Calculated properties

r²SCAN+U+rVV10 run on NaTl2MnBr5 (Cmc21) finished: asymptotic Curie temperature = 2.6 K